According to r²SCAN+rVV10, Cl6 Cu1 K1 Sb1 (P1, #1) has a magnetic moment per atom of 0.00 μ_B/atom.

At the r²SCAN+U level, the iridium vanadium oxide IrVO₄ (I4₁md, #109) shows a magnetic moment per atom of 0.30 μ_B/atom.

At the r2SCAN level, ferrite (Fe) shows a magnetic moment per atom of 2.65 μ_B/atom. Experimentally, it has a saturation moment per atom of 2.2 μB (bcc).

According to r2SCAN, Al6 Ca4 O12 Se1 (I-43m, #217) has a magnetic moment per atom of 0.00 μ_B/atom.

According to r²SCANh, YIn24Al7N32 (P1) has a magnetic moment per atom of 0.00 μ_B/atom.

At the LDA+U level, FeVF6 (Fm-3m) (on the lattice of FeNbF6) (remark: doubtful: the cells may be in different spin or electronic states, so their differences needn't come from the stated change) shows a magnetic moment per atom of 0.86 μ_B/atom.

According to PBEsol, intermetallic Co₃PtNi₂ (001) (I4₁/amd, #141) (10.5 Å film) has a magnetic moment per atom of 1.20 μ_B/atom.

According to r2SCAN, AcCuTeO6 (P312) (+2.4% shear strain between [11-20] and [0001]) has a magnetic moment per atom of 0.22 μ_B/atom.

At the r2SCAN level, Ba4 Fe2 Mn2 Ni2 O21 Sm4 Zn2 (P-4m2, #115) (remark: 4f moments left out) shows a magnetic moment per atom of 0.00 μ_B/atom.

According to r2SCAN, intermetallic TiWCu (P4/nmm, #129) has a magnetic moment per atom of 0.00 μ_B/atom.

According to r2SCAN, Na6Ag7 (R-3m) has a magnetic moment per atom of 0.00 μ_B/atom.

At the r2SCAN level, BaTcF6 (R-3) shows a magnetic moment per atom of 0.38 μ_B/atom.

At the r2SCAN level, the sodium lithium zinc fluoride NaLi₂ZnF₆ (C2/c, #15) shows a magnetic moment per atom of 0.10 μ_B/atom.

According to r2SCAN, KSr3SbO6 (R-3c) has a magnetic moment per atom of 0.00 μ_B/atom.

At the LDA level, the barium ruthenium zinc oxide Ba₂RuZnO₆ (Fm-3m, #225) (+2% uniaxial strain along [111], other dimensions held) (remark: not the ground state) shows a magnetic moment per atom of 0.19 μ_B/atom.

At the PBE+D3 level, the ytterbium arsenide YbAs (Fm-3m, #225) shows a magnetic moment per atom of 0.00 μ_B/atom.